Computed values

PdSm₂O₄ (#64) by r²SCAN -> unit cell volume (Z = 4) 390.6 Å³
In₃PAs₂ (#164) by PET-OMat-S (machine-learned potential) -> unit cell volume 137.4 Å³, number of atoms in the cell 6